Simulation summary

| crystal | space group | case | theory | mean phonon thermal conductivity κ_ph at 300 K calculated using r2SCAN with van der Waals corrections [W/mK] | lattice thermal conductivity along the least conductive direction at 300 K (BTE, r2SCAN) [W/mK] | r2SCAN Boltzmann-transport lattice thermal conductivity anisotropy (highest/lowest direction) at 300 K | r2SCAN BTE mode-averaged phonon linewidth normalized by frequency at 300 K [%] | relative coherence contribution to the lattice thermal conductivity at 300 K (BTE, r2SCAN) [%] |
|---|---|---|---|---|---|---|---|---|
| ScAlSe₃ | R3m, no. 160 | temperature: 300 | Boltzmann equation in r2SCAN+rVV10 | 12.2 | 2.38 | 7.19 | 0.80 | 0.00 |